Computed values

We ran r2SCAN on Y2MgCu9 [R-3m] and found that its bulk resistivity times mean free path along the axis where the product is largest is 16.3 ×10⁻¹⁶ Ω m².

When intermetallic SrPd₂Ag [No. 166] is calculated with r2SCAN, the bulk resistivity times mean free path along the axis where the product is largest is 26.4 ×10⁻¹⁶ Ω m².

When intermetallic Ca₃Cu₂Zn₉ [No. 71] is calculated with r2SCAN, the bulk resistivity times mean free path along the axis where the product is largest is 18.4 ×10⁻¹⁶ Ω m².

We ran r2SCAN on ZrTa8Nb2 [C2/m] and found that its bulk resistivity times mean free path along the axis where the product is largest is 8.06 ×10⁻¹⁶ Ω m².

When ordered ZnIn₀.₅Ga₀.₅ [No. 63] is calculated with r2SCAN, the bulk resistivity times mean free path along the axis where the product is largest is 11.3 ×10⁻¹⁶ Ω m².

We ran r2SCAN on intermetallic La₃Ag₂Zn₇ [No. 166] and found that its bulk resistivity times mean free path along the axis where the product is largest is 18.0 ×10⁻¹⁶ Ω m².

We ran r2SCAN on intermetallic Ni₆RhPd [No. 123] and found that its bulk resistivity times mean free path along the axis where the product is largest is 7.93 ×10⁻¹⁶ Ω m² and its transport spin polarization P_t is 39 %.

When intermetallic Pt₃AuZn₆ [No. 11] is calculated with r2SCAN, the bulk resistivity times mean free path along the axis where the product is largest is 22.9 ×10⁻¹⁶ Ω m².

We ran r²SCAN+rVV10 on the nickel hafnium telluride NiHfTe₂ [No. 64] and found that its bulk resistivity times mean free path along the axis where the product is largest is 200 ×10⁻¹⁶ Ω m².

When Mn5Si2 [P41212] is calculated with r2SCAN, the bulk resistivity times mean free path along the axis where the product is largest is 73.3 ×10⁻¹⁶ Ω m² and the transport spin polarization P_t is 9 %.

We ran r2SCAN on intermetallic Hf₅Co₄Pd [No. 123] and found that its bulk resistivity times mean free path along the axis where the product is largest is 101 ×10⁻¹⁶ Ω m².

We ran r2SCAN on CaCu2Si2 [I4/mmm] and found that its bulk resistivity times mean free path along the axis where the product is largest is 13.9 ×10⁻¹⁶ Ω m².

We ran r2SCAN on intermetallic Pd₄Ag₃Al [No. 139] and found that its bulk resistivity times mean free path along the axis where the product is largest is 16.4 ×10⁻¹⁶ Ω m².

We ran r2SCAN on the lanthanum iridium gallium arsenide La₂Ir₄GaAs₃ [No. 115] and found that its bulk resistivity times mean free path along the axis where the product is largest is 29.1 ×10⁻¹⁶ Ω m².

When intermetallic SrPt₂Zn₂ [No. 129] is calculated with r2SCAN, the bulk resistivity times mean free path along the axis where the product is largest is 38.4 ×10⁻¹⁶ Ω m².

When Ca4Ag3Al [Pmm2] is calculated with r2SCAN, the bulk resistivity times mean free path along the axis where the product is largest is 26.3 ×10⁻¹⁶ Ω m².

We ran r2SCAN on intermetallic Mg₂PdAgAu₄ [No. 123] and found that its bulk resistivity times mean free path along the axis where the product is largest is 11.3 ×10⁻¹⁶ Ω m².

When Ba2GeSbAs [P21/m] is calculated with r²SCAN+rVV10, the bulk resistivity times mean free path along the axis where the product is largest is 372 ×10⁻¹⁶ Ω m².

When intermetallic Mg₄RuGa₅ [No. 107] is calculated with r2SCAN, the bulk resistivity times mean free path along the axis where the product is largest is 35.6 ×10⁻¹⁶ Ω m².

We ran r2SCAN on ordered Hf₀.₅Ti₀.₅NiCuGa [No. 115] and found that its bulk resistivity times mean free path along the axis where the product is largest is 19.7 ×10⁻¹⁶ Ω m².

We ran r²SCAN+rVV10 on ordered YTe₀.₂₅Se₀.₇₅ [No. 194] and found that its bulk resistivity times mean free path along the axis where the product is largest is 48.5 ×10⁻¹⁶ Ω m².

We ran r²SCAN+rVV10 on CaIn2Bi [I-4m2] and found that its bulk resistivity times mean free path along the axis where the product is largest is 20.4 ×10⁻¹⁶ Ω m².

When intermetallic Ca₃Pd₂ [No. 148] is calculated with r2SCAN, the bulk resistivity times mean free path along the axis where the product is largest is 36.9 ×10⁻¹⁶ Ω m².

When Fe5Rh3 [Cmmm] is calculated with r2SCAN, the bulk resistivity times mean free path along the axis where the product is largest is 18.9 ×10⁻¹⁶ Ω m² and the transport spin polarization P_t is 77 %.

We ran r2SCAN on intermetallic SrLa₂Ir [No. 160] and found that its bulk resistivity times mean free path along the axis where the product is largest is 28.6 ×10⁻¹⁶ Ω m².

When the copper antimonide Cu₈Sb [No. 139] is calculated with r2SCAN, the bulk resistivity times mean free path along the axis where the product is largest is 9.81 ×10⁻¹⁶ Ω m².

When intermetallic La₂PdCu [No. 11] is calculated with r2SCAN, the bulk resistivity times mean free path along the axis where the product is largest is 17.2 ×10⁻¹⁶ Ω m².

When intermetallic Ti₂TaAl₃ [No. 65] is calculated with r2SCAN, the bulk resistivity times mean free path along the axis where the product is largest is 12.2 ×10⁻¹⁶ Ω m².

We ran r2SCAN on the hafnium copper silicide HfCuSi [No. 129] and found that its bulk resistivity times mean free path along the axis where the product is largest is 13.7 ×10⁻¹⁶ Ω m².

When LaMgPd2Ge2 [P-3m1] is calculated with r2SCAN, the bulk resistivity times mean free path along the axis where the product is largest is 17.8 ×10⁻¹⁶ Ω m².

We ran r2SCAN on YRhBN [No. 129] and found that its bulk resistivity times mean free path along the axis where the product is largest is 27.4 ×10⁻¹⁶ Ω m².

We ran r2SCAN on intermetallic Ba₂Au₇Ga [No. 115] and found that its bulk resistivity times mean free path along the axis where the product is largest is 47.4 ×10⁻¹⁶ Ω m².